First-principles data

Within r2SCAN, Sr$_2$HfTiO$_6$ (I4/m, tetragonal) is found to have a cell volume V of 255.6 Å³ and a number of formula units Z of 2.
Within r2SCAN+rVV10, FrBi$_2$S$_4$ (P$\bar{1}$, triclinic) is found to have a cell volume V of 415.7 Å³ and a number of atoms in the cell of 14.
MgBe3Cd2Se6 (P1) was studied in HSE06, where its cell volume V equals 263.4 Å³ and its number of formula units Z equals 1.
K2MnI4 (P21/m) was studied in r2SCAN+U+rVV10, where its cell volume V equals 574.4 Å³, its number of atoms in the cell equals 14 and its volume per atom equals 41.03 Å³.
Within r2SCAN+rVV10, Cs$_2$RuOs(CN)$_6$ (Fm$\bar{3}$m, cubic) is found to have a cell volume V of 1116 Å³ and a number of atoms in the cell of 64.
Within PBE+U, BeGd$_2$Ge$_3$ (Fmmm, orthorhombic) is found to have a cell volume V (48 atoms) of 949.9 Å³.
bismuth bromide (BiBr$_3$) (P$\bar{3}$1m, trigonal) was studied in MACE-MPA-0+D3(BJ) (machine-learned potential), where its cell volume V (8 atoms) equals 285.3 Å³ and its volume per atom equals 35.66 Å³.
Within PET-MAD-S 1.6 (machine-learned potential), L12 lanthanum tristannide (Pm$\bar{3}$m, cubic) is found to have a cell volume V (Z = 1) of 108.7 Å³ and a volume per atom of 27.17 Å³.
Within PBEsol, SnHfO$_4$ (I4$_1$/a, tetragonal) is found to have a cell volume V of 268.4 Å³ and a number of atoms in the cell of 24.
Within r2SCAN+D3(BJ), In$_3$AlP$_2$As$_2$ (Amm2, orthorhombic) is found to have a cell volume V of 404.3 Å³ and a number of formula units Z of 2.
SrHfSi2O7 (Cmcm) was studied in r2SCAN+D3(BJ), where its cell volume V (44 atoms) equals 563.3 Å³.
CdTiP$_2$O$_8$ (C2/m, monoclinic) was studied in MACE-MPA-0 (machine-learned potential), where its cell volume V equals 311.3 Å³ and its number of atoms in the cell equals 24.
Within r2SCAN+rVV10, CaHfTeO$_6$ (P312, trigonal) is found to have a cell volume V (9 atoms) of 120.8 Å³.
MgPd$_4$Zn (C2/m, monoclinic) was studied in r2SCAN, where its cell volume V (12 atoms) equals 176.6 Å³.
Tm6SeO12 (R-3) was studied in HSE06, where its cell volume V (hexagonal axes) equals 710.8 Å³, its number of formula units Z equals 3 and its volume per atom equals 12.47 Å³.
NiAu$_2$Zn$_2$ (C2/m, monoclinic) was studied in r2SCAN, where its cell volume V equals 145.7 Å³ and its number of formula units Z equals 2.
Fe3Co2PdNi6 (Pmm2) was studied in HSE12s (remark: doubtful: the cell isn't fully relaxed), where its cell volume V (12 atoms) equals 157.3 Å³.
Within r2SCAN+U, NiIrO$_4$ (Cmmm, orthorhombic) is found to have a cell volume V of 124.3 Å³, a number of atoms in the cell of 12 and a volume per atom of 10.36 Å³.
Within PBEsol, Pt$_7$Te (Fm$\bar{3}$m, cubic) is found to have a cell volume V of 506.1 Å³ and a number of formula units Z of 4.
Li$_7$Co$_8$GaC$_{32}$O$_{32}$ (R3m, rhombohedral) was studied in r2SCAN, where its cell volume V (hexagonal axes, 240 atoms) equals 4164 Å³.
Within r2SCAN, WFe$_{14}$Al (P4/mmm, tetragonal) is found to have a cell volume V of 192.2 Å³ and a number of atoms in the cell of 16.
HfV$_3$C$_4$ (Pm$\bar{3}$m, cubic) was studied in PET-OMAD-S (machine-learned potential), where its cell volume V equals 77.59 Å³ and its number of formula units Z equals 1.
Within MS2, magnesium tetraboride (MgB$_4$) (Pnma, orthorhombic) is found to have a cell volume V of 176.2 Å³ and a number of formula units Z of 4.
Within r2SCAN, tetragonal strontium bismuth tantalate is found to have a cell volume V of 377.8 Å³ and a number of formula units Z of 2.
Zr$_2$BTe (P6$_3$/mmc, hexagonal) was studied in r2SCAN, where its cell volume V equals 155.3 Å³ and its number of atoms in the cell equals 8.
Within PBE, CsCl-type MgPd is found to have a cell volume V (Z = 1) of 32.42 Å³.
orthorhombic perovskite cadmium metastannate was studied in HSE06, where its cell volume V equals 241.2 Å³, its number of atoms in the cell equals 20 and its volume per atom equals 12.06 Å³.
Ti$_3$MgN$_2$ (P6$_3$/mmc, hexagonal) was studied in PET-MAD-S 1.6 (machine-learned potential), where its cell volume V equals 153.1 Å³ and its number of formula units Z equals 2.
Within r2SCAN, Cs$_3$MgBr$_5$ (I4/mcm, tetragonal) is found to have a cell volume V (36 atoms) of 1457 Å³.
bcc tantalum was studied in r2SCAN, where its cell volume V (2 atoms) equals 36.18 Å³ and its volume per atom equals 18.09 Å³.
Sr$_2$SnO$_2$S$_2$ (C2/m, monoclinic) was studied in r2SCAN, where its cell volume V (Z = 2) equals 280.3 Å³.
Within r2SCAN, Tb$_5$GeTe$_5$ (C2/m, monoclinic) is found to have a cell volume V of 687.3 Å³ and a number of formula units Z of 2.